First-principles data

SrLaAg$_2$Ga$_2$ (space group P$\bar{3}$m1) was studied in DFT (LDA), where its electronic density of states near the Fermi level (within about 0.2 eV) equals 0.946 states/eV per atom. Within DFT (r2SCAN), half-Heusler YbPdBi (remark: doubtful) is found to have an electronic density of states near the Fermi level (within about 0.2 eV) of 5.866 states/eV per atom and a Fermi velocity averaged over the Fermi surface of 0.564 10⁵ m/s.